We ran r2SCAN on orthorhombic BaAuSn (Imm2) and found that its field gradient Vzz (Sn) is 11.6 ×10²¹ V/m² and its field gradient's asymmetry (Sn) is 0.07.
We ran r²SCAN+rVV10 on the Cu2HgGeS4(001)/CaGeN2(001) interface and found that its work of separation is 1.22 J/m², its shortest distance across is 1.88 Å and its interface dipole is 1.01 eV.